When K2B6H6 [Fm-3m, No. 225] is calculated with r²SCAN, the high-frequency relative permittivity is 2.76, the ε_ion is 2.31, the index of refraction (n) is 1.66, the double refraction is 0.000, the sub-gap reflectivity R is 0.062 and the electronic polarizability volume is 14.9 Å³ per formula unit.
When C40 TaSi2 [P6_222, No. 180] is calculated with r²SCAN, the mean on-site interatomic force constant (IFC) for Ta is 299 N/m and the mean on-site interatomic force constant (IFC) for Si is 169 N/m.
We ran vdW-DF3-opt1 on Ca2MgZn3 [R-3m] and found that its mean density of states in a window of roughly ±0.2 eV centred on E_F is 0.614 states/eV per atom.
When electron transport in A-type Pm2O3 is calculated with HSE, the S at carrier concentration 1e+18 cm⁻³ and T = 600 K is -617 uV/K, the S at carrier concentration 1e+19 cm⁻³ and T = 600 K is -420 uV/K, the S at carrier concentration 1e+20 cm⁻³ and T = 600 K is -231 uV/K and the S at carrier concentration 1e+21 cm⁻³ and T = 600 K is -108 uV/K.